First-principles data

At the GGA-PBE level, ZrSiAs (space group P4/nmm) shows a net magnetic moment of 0.00 μB per formula unit.
According to DFT-LDA, intermetallic LaRh$_{4}$Sn$_{12}$ (space group Im$\bar{3}$) has a magnetic moment of 0.00 μB/formula unit.
According to r2SCAN meta-GGA, the barium lead bismuth oxide Ba$_{2}$PbBiO$_{6}$ (space group Fm$\bar{3}$m) has a net moment of 0.00 μB per formula unit.
At the GGA-PBE level, EuW2B6 (space group Immm) shows a total magnetic moment of 6.40 μB per formula unit.
At the GGA-PBEsol level, La7RuPt2 (space group Cmc21) shows a total spin moment of 0.00 μB per formula unit.
According to HSE06 hybrid DFT, the barium lead chromium sulfide Ba$_{17}$PbCr$_{12}$S$_{36}$ (space group C2) (remark: the magnetic order is undecided) has a total spin moment of 0.00 μB per formula unit.
According to BLYP, the platinum boride Pt$_{2}$B (space group P6$_{3}$/mmc) has a total magnetic moment per formula unit of 0.00 μB.
At the r2SCAN meta-GGA level, the strontium chromium nickel fluoride SrCr$_{2}$NiF$_{8}$ (space group Cmmm) (remark: another spin order may be lower) shows a total spin moment of 8.98 μB per formula unit.
At the r2SCAN+U level, CaCo4O8 (space group C2/m) (remark: the magnetic order is undecided) shows a magnetic moment per formula unit of 0.00 μB.
According to r2SCAN meta-GGA, PtIn2 (space group Fm-3m) has a net magnetic moment of 0.00 μB per formula unit.
According to r2SCAN meta-GGA, intermetallic Ti$_{2}$Cu$_{3}$ (space group P4/nmm) has a total spin moment per formula unit of 0.42 μB.
At the r2SCAN meta-GGA level, In2GaS4 (space group Fd-3m) shows a total spin moment per formula unit of 0.00 μB.